Simulation summary

r2SCAN predicts that tetragonal Mn6Zn2CN in P4/mmm, tetragonal has a 11 component of the elastic stiffness tensor in Voigt notation of 235 GPa, a 12 component of the elastic stiffness tensor in Voigt notation of 56.9 GPa, a 13 component of the elastic stiffness tensor in Voigt notation of 52.6 GPa, a 33 component of the elastic stiffness tensor in Voigt notation of 272 GPa, a 44 component of the elastic stiffness tensor in Voigt notation of 67.2 GPa and a 66 component of the elastic stiffness tensor in Voigt notation of 74.9 GPa. PET-OMat-S (machine-learned potential) predicts that the (101) surface of Al8Si in I4/mmm (10.8 Å film) has a γ_surf of 0.91 J m-2. r2SCAN predicts that hexagonal Y2ZnSe4 in P6_3mc, hexagonal has a density of 4.89 g/cm³, an energy relative to competing phases of 39 meV atom⁻¹ and a cohesive energy of the solid of 4.61 eV per atom. Boltzmann equation in r2SCAN gives orthorhombic ordered Sn0.75Ge0.25O2 in Immm, orthorhombic a proportion of κ_L due to wave-like phonon tunnelling at room temperature (Boltzmann equation, r2SCAN) of 1.40 %, an anisotropy factor κ_lat(max)/κ_lat(min) at room temperature from the BTE with the r2SCAN meta-GGA of 1.56, a minimum over directions of the lattice thermal conductivity κ_l at room temperature from r2SCAN Boltzmann transport of 22.19 W m⁻¹ K⁻¹, a r2SCAN BTE mode-averaged phonon linewidth normalized by frequency at room temperature of 1.04 % and a directionally averaged lattice contribution to the thermal conductivity at room temperature (DFT, r2SCAN) of 26.6 W m⁻¹ K⁻¹. r2SCAN predicts that orthorhombic Mg7SiN6 in Ibam, orthorhombic has a strongest infrared line wavenumber of 481 cm⁻¹, an infrared intensity I_IR of the strongest IR-active phonon of 1923 km/mol, a total IR intensity of 13469 km/mol and an ω_LO,max of 921 cm⁻¹. r2SCAN+rVV10 shifted to the HSE06 gap predicts that monoclinic NbS3 in P2_1/c, monoclinic has a theoretical absorption onset energy minus bandgap of 0.31 eV, a direct-transition absorption onset at α = 10 × 10⁴ cm⁻¹ of 2.44 eV, a direct-transition absorption coefficient α(589 nm) of 2.8 per μm and a η_max of an ideal 0.5 μm thick solar cell (direct transitions only) of 23.4 %. r2SCAN gives SrCe2ZnN4 in Cmcm a distance to the convex hull of 0.0 meV atom⁻¹, a cohesive energy of the solid of 5.04 eV per atom and a density of 6.52 g/cm³. r2SCAN+rVV10 gives monoclinic Sr12P5N2 in C2/m, monoclinic a 11 component of the elastic stiffness tensor in Voigt notation of 66.6 GPa, a 12 component of the elastic stiffness tensor in Voigt notation of 22.7 GPa, a 13 component of the elastic stiffness tensor in Voigt notation of 27.8 GPa, a 22 component of the elastic stiffness tensor in Voigt notation of 72.3 GPa, a 23 component of the elastic stiffness tensor in Voigt notation of 20.7 GPa and a 33 component of the elastic stiffness tensor in Voigt notation of 71.1 GPa.